Simulation summary

Task: estimate the r2SCAN+rVV10 shifted to the HSE06 gap result for Cs$_2$AgYBr$_6$ (Fm-3m).
Answer: onset of direct absorption at 10 per μm 5.17 eV, direct absorption at 589 nm 0.00 per μm and efficiency of an ideal solar cell 0.5 μm thick by direct absorption 0.0 %

Q: What does r²SCAN give for Ba3Cu2F12 (Pnnm)?
A: The mean Bader charge (Ba) is 1.75 e, the mean Bader charge (Cu) is 1.75 e and the mean Bader charge (F) is -0.73 e.

Task: estimate the r²SCAN result for LiTl$_2$SbO$_6$ (R3).
Answer: volume 12.5 Å³ per atom

Q: What does r²SCAN give for CoZn13 (C2/m)?
A: The electrons per atom (filled shells, Co 3d) is 8.3, the band centre from the Fermi level (filled shells, Co 3d) is -1.70 eV, the electrons per atom (filled shells, Zn 3d) is 10 and the band centre from the Fermi level (filled shells, Zn 3d) is -8.03 eV.

Q: What does r2SCAN+rVV10 give for La4P3 (R-3m)?
A: The log moment slope with log volume is -2.43 and the hydrostatic bulk modulus is 50.9 GPa.

Q: What does r2SCAN+rVV10 give for LaAlSe$_3$ (C2/m)?
A: The hole mass (along b) is 0.50 m_e, the hole mass (at 8° from [101]) is 0.82 m_e and the hole mass (at 27° from c) is 1.1 m_e.

Q: What does r²SCAN give for Y$_2$PtSi$_2$ (C2/m)?
A: The states at the Fermi level per eV per atom of its element (Y 4d) is 0.75, the states at the Fermi level per eV per atom of its element (Pt 5d) is 0.26 and the states at the Fermi level per eV per atom of its element (Si 3p) is 0.22.

Q: What does r2SCAN+rVV10 give for Pt$_2$Si(101) covered by RuO$_2$(100), fit 2?
A: The work of separation is 1.55 J/m², the shortest distance across is 1.66 Å and the contact potential is 0.736 eV.

Q: What does r2SCANh give for ordered Zr$_{2.875}$Ti$_{0.125}$O$_3$N$_2$ (Pmm2)?
A: The theoretical band gap with spin-orbit coupling is 3.71 eV, the density is 5.06 g/cm³ and the energy above competing phases is 20 meV/atom.

Task: estimate the r²SCAN result for UNi$_2$B$_2$C (I4/mmm).
Answer: states at the Fermi level 0.79 per eV per atom

Q: What does r2SCAN+U give for a random mixed crystal of GdFe$_{0.25}$Ti$_{0.75}$O$_3$ (Pnma)?
A: The volume is 11.8 Å³ per atom.

Q: What does r2SCAN + SOC give for YWC$_2$ (Pnma) (remark: The undoped crystal's own electrons and holes change the coefficient by 10 μV/K or more up to 10²¹ per cm³ at 300 K, up to 10²¹ at 600 K and up to 10²¹ at 900 K, and the second set's often at heavier doping and lower temperature too. Those values, of which some even have their sign reversed, hang on the overlap, and on giving electrons and holes the same relaxation time. r2SCAN can close a real gap. HSE06 gives these bands no gap)?
A: The undoped carriers of each sign (300 K) is 1.9e+21 per cm³, the undoped carriers of each sign (600 K) is 2.1e+21 per cm³ and the undoped carriers of each sign (900 K) is 2.3e+21 per cm³.